{"compound": "F₁₁Sr₃Ta", "space_group": "#63", "method": "r2SCAN+rVV10", "cell volume [Å³]": 747.6, "number of formula units Z": 4}